Calculated properties

Crystal & Symmetry & Functional & Perceptual lightness L* & a* & CIE 1976 b* coordinate & CIE 1976 a,b chroma \\
\hline
orthorhombic CaLaIr$_2$Ga & Imm2 & r2SCAN & 73 & 3 & 4 & 5 \\
Pt4Zn3In & I4/mmm & r2SCAN & 77 & 1 & 6 & 7 \\
rhombohedral Sc$_8$ZrN$_6$ & R$\bar{3}$ & r2SCAN & 73 & 2 & 12 & 12 \\
monoclinic Ba$_2$Pt$_5$B$_4$ & C2/m & r2SCAN & 72 & 2 & -2 & 3 \\
orthorhombic MnRh$_2$IrO$_8$ & Cmmm & r2SCAN+U & 60 & 3 & -3 & 5 \\
monoclinic Pt$_2$AlSi & P2$_1$/m & r2SCAN & 76 & 2 & -2 & 3 \\
ZrTiSbAs & P63mc & r2SCAN & 75 & -1 & 1 & 2 \\
orthorhombic ordered BiSb$_{0.5}$As$_{1.5}$ & Pmmn & r2SCAN+rVV10 & 96 & 0.00 & 0.00 & 0.00 \\
tetragonal CaLaRh$_4$Ge$_4$ & P4/mmm & r2SCAN & 73 & 2 & 2 & 3 \\
cubic Ru$_2$AlSn & Fm$\bar{3}$m & r2SCAN & 70 & -4 & -4 & 5 \\
tetragonal NiCuZn & I4mm & r2SCAN & 81 & 1 & 3 & 3 \\
Y2Mg3Pd4 & P-3m1 & r2SCAN & 77 & -1 & 14 & 14 \\
orthorhombic Nb$_5$Rh$_6$Au & Immm & r2SCAN & 83 & 0.00 & 1 & 1 \\
tetragonal YW$_2$Si$_2$ & I4/mmm & r2SCAN & 77 & -4 & 1 & 4 \\
ZrIrAl & Amm2 & r2SCAN & 79 & 0.00 & 6 & 6 \\
tetragonal ordered V$_2$Ga$_{0.5}$Al$_{0.5}$ & P4/mmm & r2SCAN & 78 & -2 & -2 & 3 \\